First-principles data

We ran HISS on the (1 0 0) surface plane of CdZn2O3 [I-4m2, tetragonal] (film thickness 6.6 Å) and found that its theoretical band gap is 2.89 eV.